Calculated properties

Q: What does PET-OMAD-S (machine-learned potential) give for Cd2SnPbGe2P2As2 (P1)?
A: The compression modulus is 53 GPa.

Q: What does PET-OMAD-S (machine-learned potential) give for Zr2PtPdSi2 (P-6m2)?
A: The compression modulus is 145 GPa.